First-principles data

| formula | symmetry | case | theory | remark | formation energy with Fermi level in mid gap [eV] |
|---|---|---|---|---|---|
| F5 Rh1 Zn1 | C2/c, #15 | Dy-for-Zn substitution, under the most favorable growth conditions for the defect | r2SCAN with HSE06 band edges | further charges may be stable | 0.48 |